DFT results

crystal	symmetry	functional	unit cell volume (4 atoms) [Å³]
trigonal AlBNSb	P3m1	LAK	59.54